Q: What does r2SCAN give for tetragonal Ti<sub>4</sub>AgGa<sub>5</sub> [P4/mmm, #123]?
A: The bare intraband plasma frequency ħω_p is 4.24 eV, the minimum unscreened plasma energy over polarizations is 3.42 eV, the lowest volume plasmon energy E<sub>p</sub> is 15.30 eV, the solar absorptance of an opaque sample is 46 %, the visible light transmittance of a 10 nm film is 25 % and the spectral width of the indefinite-permittivity range is 0.00 eV.

Task: estimate the PBEsol result for rhombohedral NaNCO [R3m, #160] (remark: without LO-TO splitting).
Answer: highest Γ-point phonon frequency 2268 cm⁻¹

Q: What does HSE06 give for rhombohedral Ti<sub>2</sub>CoAl<sub>3</sub> [R-3m, #166] (under an applied pressure of 8 GPa)?
A: The average volume per atom is 13.8 Å3/atom.

Q: What does r2SCAN+rVV10 give for 4H SiC(11-20) on Pnma YScO3(110)?
A: The work of separation is 2.95 J/m^2, the shortest nearest-neighbor distance across the interface is 1.69 Å and the interfacial dipole shift is 3.46 eV.

Q: What does PBEsol+DMFT give for hexagonal Mn<sub>2</sub>Ge [P6<sub>3</sub>/mmc, #194]?
A: The maximum long-time d-shell magnetic moment in the paramagnetic phase is 2.647 μB and the maximum instantaneous local moment of a d shell is 3.025 μB.

Q: What does r2SCAN give for tetragonal Ni<sub>4</sub>CuZn<sub>5</sub> [P4/mmm, #123]?
A: The intraband plasma frequency is 6.24 eV, the root-mean-square Fermi velocity is 7.33 ×10⁵ m/s, the resistivity–mean free path product (ρλ) is 10.2 ×10⁻¹⁶ Ω m², the lowest plasma frequency ω<sub>p</sub> is 5.50 eV, the max. plasma freq. is 7.51 eV and the product of resistivity and electron mean free path along the most favourable axis is 7.95 ×10⁻¹⁶ Ω m².

Task: estimate the r2SCAN+U result for triclinic iron(II) diphosphate (Fe<sub>2</sub>P<sub>2</sub>O<sub>7</sub>) [P-1, #2].
Answer: shear modulus μ 51.1 GPa, Young's modulus of elasticity 133 GPa, Poisson coefficient 0.30, density ρ 3.85 g/cm3, bulk modulus B 92.8 GPa and elastic anisotropy (universal index) 2.0

Q: What does r2SCAN give for monoclinic CuZn<sub>2</sub>AsO<sub>6</sub> [C2/c, #15]?
A: The bulk elastic modulus is 166 GPa.

Task: estimate the r2SCAN+rVV10 result for triclinic Rb<sub>2</sub>HgZn<sub>2</sub>Br<sub>6</sub> [P-1, #2].
Answer: Zn quadrupolar coupling magnitude 15.9 MHz and highest pure quadrupole resonance frequency of zinc 4.37 MHz

Task: estimate the HSE06 result for Cl on O's site in C2H8NNaO6P2 [P-1] (site 2i at 0.24 0.47 0.63).
Answer: charge-state transition level (+/-) referenced to the VBM 4.51 eV and charge-state transition level (+/-) under the CBM 2.72 eV

Q: What does r2SCAN + SOC give for lunar caustic phase II?
A: The spin splitting ΔE<sub>VB</sub> is 0.00 meV, the valence-band spin-splitting constant is 0.00 eV Å, the spin splitting of the conduction band is 0.00 meV and the conduction-band spin-splitting constant α is 0.00 eV Å.

Q: What does r2SCAN give for tetragonal NbAgIn<sub>2</sub> [P4/mmm, #123]?
A: The Nb 4d partial density of states at the Fermi level per eV per Nb atom is 0.69, the Ag 4d partial density of states at the Fermi level per eV per Ag atom is 0.033, the In 5s partial density of states at the Fermi level per eV per In atom is 0.014 and the In 5p partial density of states at the Fermi level per eV per In atom is 0.089.

Task: estimate the r2SCAN+rVV10 result for rhombohedral KErTe<sub>2</sub> [R-3m, #166] (remark: 4f levels left out).
Answer: rate of change of the band gap with pressure -82.7 meV/GPa, calculated dE_g/d ln V 2.73 eV, calculated derivative of the smallest direct gap with respect to ln V 2.02 eV and bulk modulus B 33.0 GPa

Q: What does r2SCAN give for triclinic Bi<sub>6</sub>Ti<sub>3</sub>RuO<sub>18</sub> [P1, #1]?
A: The average volume per atom is 13.0 Å3/atom.

Task: estimate the r2SCAN+rVV10 result for triclinic AuGeTe [P1, #1].
Answer: calculated band gap with SOC 0.00 eV

Q: What does PBE0 give for S<sub>N</sub> in cubic boron nitride (remark: at or just beyond a band edge in HSE06)?
A: The charge-state transition level (+/-) referenced to the VBM is 6.27 eV and the charge-state transition level (+/-) under the CBM is 0.29 eV.